{"formula": "BaPtSi₃", "sg": "I4mm", "xc": "r2SCAN meta-GGA", "resistivity–mean free path product along the worst axis [×10⁻¹⁶ Ω m²]": 22.8}
{"formula": "Sc3C2Sb", "sg": "P63/mmc", "xc": "r2SCAN meta-GGA", "resistivity–mean free path product along the worst axis [×10⁻¹⁶ Ω m²]": 288, "spin polarisation of the current [%]": 0.0}
{"formula": "Y₅In", "sg": "Cm", "xc": "r2SCAN meta-GGA", "resistivity–mean free path product along the worst axis [×10⁻¹⁶ Ω m²]": 137}
{"formula": "LaTa₄N₆", "sg": "Cmcm", "xc": "r2SCAN meta-GGA", "resistivity–mean free path product along the worst axis [×10⁻¹⁶ Ω m²]": 125}
{"formula": "LaRh₂GaSi", "sg": "I4mm", "xc": "r2SCAN meta-GGA", "resistivity–mean free path product along the worst axis [×10⁻¹⁶ Ω m²]": 22.3}
{"formula": "Fe₃B", "sg": "Cmcm", "xc": "r2SCAN meta-GGA", "resistivity–mean free path product along the worst axis [×10⁻¹⁶ Ω m²]": 12.1, "spin polarisation of the current [%]": 65}
{"formula": "NiAgSn2", "sg": "P-3m1", "xc": "r2SCAN meta-GGA", "resistivity–mean free path product along the worst axis [×10⁻¹⁶ Ω m²]": 17.4}
{"formula": "Ba₂Mg₃ZnGe₄", "sg": "P-4m2", "xc": "r2SCAN meta-GGA", "resistivity–mean free path product along the worst axis [×10⁻¹⁶ Ω m²]": 690}
{"formula": "HfAu₈Zn₂", "sg": "C2/m", "xc": "r2SCAN meta-GGA", "resistivity–mean free path product along the worst axis [×10⁻¹⁶ Ω m²]": 23.4}
{"formula": "Sc₂In₃", "sg": "Fdd2", "xc": "r2SCAN meta-GGA", "resistivity–mean free path product along the worst axis [×10⁻¹⁶ Ω m²]": 26.6}
{"formula": "kotulskite (PdTe)", "sg": "P6₃/mmc", "xc": "r2SCAN meta-GGA", "resistivity–mean free path product along the worst axis [×10⁻¹⁶ Ω m²]": 14.6}
{"formula": "LaRuAl11", "sg": "C2/m", "xc": "r2SCAN meta-GGA", "resistivity–mean free path product along the worst axis [×10⁻¹⁶ Ω m²]": 20.0}
{"formula": "Al₅Si", "sg": "Cmmm", "xc": "r2SCAN meta-GGA", "resistivity–mean free path product along the worst axis [×10⁻¹⁶ Ω m²]": 6.34}
{"formula": "MAX-phase Hf₂GeC", "xc": "r2SCAN meta-GGA", "resistivity–mean free path product along the worst axis [×10⁻¹⁶ Ω m²]": 14.5}
{"formula": "Sc₅RuAl₄", "sg": "P4/mmm", "xc": "r2SCAN meta-GGA", "resistivity–mean free path product along the worst axis [×10⁻¹⁶ Ω m²]": 25.8}
{"formula": "La₄CoSn₂", "sg": "P2₁/m", "xc": "r2SCAN meta-GGA", "resistivity–mean free path product along the worst axis [×10⁻¹⁶ Ω m²]": 60.4}